First-principles data

monoclinic Sc<sub>2</sub>FeSn<sub>2</sub> [#12] by DFT-r2SCAN → electrons per atom (filled shells, Sn 5p) 3.3, band centre from the Fermi level (filled shells, Sn 5p) -2.87 eV
monoclinic CoIr [#12] by DFT-r2SCAN → sizes of spin moments (with spin-orbit coupling, Co) 1.88 μB, sizes of spin moments (with spin-orbit coupling, Ir) 0.22 μB
monoclinic Zn<sub>3</sub>(PO<sub>4</sub>)<sub>2</sub> [#14] by DFT-r2SCAN → shear modulus 46 GPa, Young's modulus 117 GPa
monoclinic ZnGeF<sub>4</sub> [#15] by DFT-HSE06 → calculated least direct gap 4.62 eV, calculated band gap with spin-orbit coupling 3.98 eV
cubic TaVW<sub>2</sub> [#225] by DFT-r2SCAN → volume 15.7 Å³/atom
NiMnO2(OH) [Cmc21] by r2SCAN+U → rms displacement at 298 K (O, a) 0.069 Å, rms displacement at 298 K (O, b) 0.070 Å, rms displacement at 298 K (O, c) 0.084 Å, rms displacement at 298 K (H, a) 0.137 Å, rms displacement at 298 K (H, b) 0.106 Å, rms displacement at 298 K (H, c) 0.136 Å
tetragonal ThNiRhAl<sub>2</sub>(112) [#129] by DFT-r2SCAN (remark: on (112), C next to Th, H to Rh and Th) → barrier to splitting gaseous CH4 in r2SCAN 0.69 eV, barrier to splitting adsorbed CH4 in r2SCAN 0.95 eV, transition-state energy for splitting CH4 in r2SCAN 0.69 eV, energy of CH4's fragments side by side in r2SCAN -0.10 eV
monoclinic Na<sub>2</sub>NiPbO<sub>4</sub> [#10], substitutional F impurity at the O site (next to 3 Na, 2 Ni and 1 Pb), 12.5% F by LDA+U (remark: doubtful: the moment doesn't fit the electron count, so bands are partly filled on this k-mesh) → net spin moment of the cell 4.263 μB, largest spin moment on one atom 1.688 μB
Co2PtNi8 [C2/m] by SevenNet-l3i5 (machine-learned potential) (remark: without LO-TO splitting) → top optical phonon 279 cm-1
orthorhombic Sc<sub>2</sub>WC<sub>3</sub> [#71] by DFT-r2SCAN → bulk modulus 235 GPa
hexagonal WAl<sub>5</sub> [#182], holes by r2SCAN + SOC (remark: The undoped crystal's own electrons and holes change the coefficient by 10 μV/K or more up to 10²¹ per cm³ at 300 K, up to 10²¹ at 600 K and up to 10²¹ at 900 K, and the second set's often at heavier doping and lower temperature too. Those values, of which some even have their sign reversed, hang on the overlap, and on giving electrons and holes the same relaxation time. HSE06 gives these bands no gap) → Seebeck coefficient at 900 K (doping 1e+18 per cm³) -5 μV/K, Seebeck coefficient at 900 K (doping 1e+19 per cm³) -5 μV/K, Seebeck coefficient at 900 K (doping 1e+20 per cm³) -5 μV/K, Seebeck coefficient at 900 K (doping 1e+21 per cm³) -6 μV/K
ramsdellite MnO<sub>2</sub> by r2SCAN+U → mean phonon frequency (Mn) 342 cm-1, mean phonon frequency (O) 502 cm-1
rhombohedral GeNb(PO<sub>4</sub>)<sub>3</sub> [#161] by DFT-r2SCAN → mean Bader basin volume (Ge) 5.7 Å³, mean Bader basin volume (Nb) 8.8 Å³, mean Bader basin volume (P) 2.7 Å³, mean Bader basin volume (O) 15.9 Å³
orthorhombic Ca<sub>4</sub>Cu<sub>3</sub>Zn [#25], neutral C in an interstitial position, 32-atom cell, from the pure elements by DFT-r2SCAN → defect formation energy 1.22 eV
orthorhombic BaAu<sub>2</sub>Te<sub>2</sub> [#62] by r2SCAN+rVV10 → electron mass (along c) 0.12 m_e, electron mass (along b) 0.14 m_e, electron mass (along a) 0.42 m_e
orthorhombic PdCuAg<sub>14</sub> [#38] by DFT-r2SCAN → plasma frequency 7.20 eV, rms Fermi velocity 11.3 ×10⁵ m/s, resistivity times mean free path 11.4 ×10⁻¹⁶ Ω m², lowest plasma frequency 6.56 eV, highest plasma frequency 8.15 eV, resistivity times mean free path along best axis 9.51 ×10⁻¹⁶ Ω m²